DFT results

At the r2SCAN meta-GGA level, intermetallic La3Ni4Ga4 (I-43m) shows a La-5d N(EF) per eV per La atom of 0.72, a La-4f N(EF) per eV per La atom of 0.065, a Ni-3d N(EF) per eV per Ni atom of 0.52, a Ga-4s N(EF) per eV per Ga atom of 0.015 and a Ga-4p N(EF) per eV per Ga atom of 0.36.
At the r2SCAN meta-GGA level, LiTh2Ir4Si3 (P-4m2) shows a Th-6d N(EF) per eV per Th atom of 0.79, a Th-5f N(EF) per eV per Th atom of 0.28, an Ir-5d N(EF) per eV per Ir atom of 0.34 and a Si-3p N(EF) per eV per Si atom of 0.37.
According to r2SCAN meta-GGA, TiMoC2 (titanium molybdenum carbide) (R3m) has a Ti-3d N(EF) per eV per Ti atom of 0.092, a Mo-4d N(EF) per eV per Mo atom of 0.072 and a C-2p N(EF) per eV per C atom of 0.008.
According to r2SCAN meta-GGA, Y3Mg3PdCuAl (P-6) has an Y-4d N(EF) per eV per Y atom of 1.43, a Pd-4d N(EF) per eV per Pd atom of 0.12, a Cu-3d N(EF) per eV per Cu atom of 0.091 and an Al-3p N(EF) per eV per Al atom of 0.66.
At the r2SCAN meta-GGA level, Mg2Ni3As (magnesium nickel arsenide) (P63/mmc) shows a Ni-3d N(EF) per eV per Ni atom of 0.43, an As-4s N(EF) per eV per As atom of 0.015 and an As-4p N(EF) per eV per As atom of 0.38.
According to r2SCAN meta-GGA, Ca3PdN (Pmma) has a Ca-3d N(EF) per eV per Ca atom of 0.19, a Pd-4d N(EF) per eV per Pd atom of 0.096 and a N-2p N(EF) per eV per N atom of 0.10.
At the r2SCAN meta-GGA level, La3Rh4Al7 (C2/m) shows a La-5d N(EF) per eV per La atom of 0.61, a La-4f N(EF) per eV per La atom of 0.073, a Rh-4d N(EF) per eV per Rh atom of 0.41 and an Al-3p N(EF) per eV per Al atom of 0.38.
At the r2SCAN meta-GGA level, intermetallic BaIrAgGa2 (P4/mmm) shows a Ba-5d N(EF) per eV per Ba atom of 0.59, an Ir-5d N(EF) per eV per Ir atom of 0.28, an Ag-4d N(EF) per eV per Ag atom of 0.016, a Ga-4s N(EF) per eV per Ga atom of 0.015 and a Ga-4p N(EF) per eV per Ga atom of 0.20.